PET-MAD-S 1.6 (machine-learned potential) gives Ta$_{3}$Sc$_{2}$S$_{6}$ (space group R32) a C$_{44}$ of 87.78 GPa, a Hill-averaged Poisson ratio of 0.209, a polycrystalline longitudinal sound velocity of 5.555 km s⁻¹, a polycrystalline shear wave velocity of 3.371 km s⁻¹ and a θ$_{D}$ from elastic constants of 425.6 K.

DFT-r2SCAN predicts that SmPS (space group Pnma) (300 K) has a median mean free path of heat-carrying phonons of 37 nm, a median phonon group velocity (heat-carrying modes) of 2.6 km s⁻¹ and a τ$_{median}$ of heat-conducting phonons of 14 ps.

r2SCAN+U predicts that the (01-12) surface of ilmenite NiTiO3 (space group R-3) (ending in O over O and NiTi) has an outward displacement of the outermost O atoms relative to the slab centre of -0.04 angstrom.

DFT-r2SCAN gives CaCuIrO5 (space group P1) a magnetization of 0.12 T and an electron spin polarisation at ε$_{F}$ of -49 %.

r2SCAN+rVV10 gives BiGaSe3 (space group Ama2) a Ga–Se nearest-neighbor distance of 2.36 angstrom and a Bi–Se nearest-neighbor distance of 2.81 angstrom.

r2SCAN+SOC gives CoAl3O6 (space group R3) a valence-band spin splitting of 4 meV and a conduction-band spin splitting of 1 meV.

PET-OMat-S (machine-learned potential) gives Zn$_{6}$TiO$_{8}$ (space group Fm$\bar{3}$m) (uniaxially strained by +0.75% along [111]) a cell volume per atom of 11 Å³ per atom.

DFT-r2SCAN predicts that BaSn (space group I41/amd) has an elastic shear modulus of 16.6 GPa, an elastic modulus of 41.5 GPa, a Poisson's coefficient ν of 0.25, a crystal density of 5.28 g/cm³, a bulk modulus −V(∂P/∂V) of 27.9 GPa and an A^U of 0.51.

DFT-r2SCAN predicts that Ga$_{5}$PAs$_{2}$Sb$_{2}$ (space group I$\bar{4}$m2) has a formation energy of -0.3 eV/atom.

HISS predicts that La$_{6}$RhP$_{2}$S$_{3}$ (space group C2/m) has a density of states within about 0.4 eV of the Fermi energy of 0.388 states/eV per atom.

r2SCAN+rVV10 predicts that Rb$_{2}$AgPS$_{4}$ (space group P$\bar{1}$) (300 K) has a third- to second-order force ratio F$_{3}$/F$_{2}$ in percent at classical thermal displacements of 21, a percent 4-phonon contribution to τ⁻¹ of heat-carrying phonons of 22 and a 100 × κ$_{C}$/(κ$_{P}$ + κ$_{C}$) of 29.

isotropic Eliashberg theory in r2SCAN gives Y3NS (space group C2/m) (spin-orbit: if heavy) a superconducting critical temperature T$_{c}$ (isotropic Migdal–Eliashberg, r2SCAN, with any spin–orbit coupling correction) of 0.0 K.

DFT-r2SCAN gives the (1 1 2) ThNi$_{2}$B$_{2}$C surface (space group I4/mmm) (top layer B, then ThNi$_{2}$C) an outward displacement of the outermost B atoms relative to the slab centre of -0.24 angstrom.

DFT-r2SCAN gives SrRh$_{2}$Bi$_{2}$ (space group P2$_{1}$/m) (remark: metallic, and in good metals electrons carry most of the heat) a B/G ratio of 6.35, a speed of longitudinal sound waves of 3.26 km s⁻¹, a transverse sound velocity of 1.18 km s⁻¹, a v$_{m}$ of 1.34 km s⁻¹, a Θ$_{D}$ of 138 K and a theoretical minimum κ$_{L}$ of 0.37 W/m-K.

DFT-r2SCAN gives CsRbSc$_{6}$In$_{6}$(NO$_{2}$)$_{2}$F$_{40}$ (space group Pm) a crystal density of 4.07 g/cm³, a ΔE vs. competing phases of 8 meV/atom and an atomisation energy per atom of 4.70 eV/atom.

r2SCAN+rVV10 predicts that P6$_{3}$mc AlN (10$\bar{1}$0) covered by Pnma SrCaSn (100) has a work of separation (WoS) of 1.54 J/m², a shortest nearest-neighbor distance across the interface of 2.39 angstrom and an interface dipole Δ of -1.20 eV.

GAM gives Hg$_{7}$Sn (space group Fm$\bar{3}$m) a Hill-averaged Poisson ratio of 0.346, a polycrystalline longitudinal sound velocity of 1.207 km s⁻¹, a polycrystalline shear wave velocity of 0.585 km s⁻¹ and a θ$_{D}$ from elastic constants of 60.70 K.

r2SCAN+rVV10 shifted to the HSE06 gap gives gold(III) chloride (space group P2$_{1}$/c) a n$_{b}$(589 nm) of 2.11, a RI at 589 nm (close to the ab-plane normal) of 2.53 and a n(589 nm) at 4° from the a axis of 2.62.

r2SCAN+rVV10 gives BaInN (space group C2/m) a net magnetization of 0.0 μB/atom.

r2SCAN with HSE06 band edges predicts that Mg-site Li in Mg$_{3}$WN$_{4}$ (space group Pmn2$_{1}$) (at (0, 0.16, 0), Wyckoff 2a) (remark: further charges may be stable) has a ZPL of the conduction-band-to-defect transition (initial charge state 0) of 3.93 eV, a lattice relaxation energy for electron capture by the 0 charge state of 0.52 eV, an average vibrational quantum for electron capture by a centre of charge 0 of 65 meV, a S (Huang–Rhys, lower bound) for e⁻ capture at q = 0 of 8.1, a classical electron capture barrier for charge state 0 of 5.54 eV and an emission peak energy for radiative electron capture in charge state 0 of 3.41 eV.

r2SCAN+rVV10 gives Sr12Bi4PN3 (space group Im-3m) an asymmetry parameter of the electric field gradient at N of 0.00, a magnitude of C$_{Q}$(N) of 0.872 MHz and a highest nuclear quadrupole resonance frequency of nitrogen of 0.654 MHz.

DFT-HSE06 predicts that dizirconium silicide (space group I4/mcm) (uniaxially strained by +1.5% along [001]) has a density of states within about 0.2 eV of the Fermi energy of 0.297 states/eV per atom.

r2SCAN+rVV10 gives Al-Ti-Te-O glass (cation ratio Al:Ti:Te = 72:15:13) (remark: a learned potential made the glass) a harmonic heat capacity at 100 K of 0.208 kJ/(kg K), a harmonic heat capacity at 150 K of 0.348 kJ/(kg K), a harmonic heat capacity at 200 K of 0.469 kJ/(kg K), a harmonic heat capacity at 250 K of 0.566 kJ/(kg K), a harmonic heat capacity at 300 K of 0.642 kJ/(kg K) and a harmonic heat capacity at 400 K of 0.744 kJ/(kg K).

r2SCAN+U predicts that Zr$_{11}$VO$_{24}$ (space group Pmm2) has a B/G ratio of 3.40, a speed of longitudinal sound waves of 6.72 km s⁻¹, a transverse sound velocity of 3.09 km s⁻¹, a v$_{m}$ of 3.48 km s⁻¹, a Θ$_{D}$ of 463 K and a theoretical minimum κ$_{L}$ of 1.4 W/m-K.